DFT results

AMSET without the carriers' screening of phonons (r²SCAN's bands fitted to HSE06's, with spin-orbit coupling) run on SrBiSe2F in P21/m, temperature: 900, bands: hse06, carriers: electrons, doping: 19 finished: electron POP scattering rate at 900 K (undoped crystal) = 292.6 per ps, AMSET thermopower at n = 10¹⁹ cm⁻³ and T = 900 K = -311 μV/K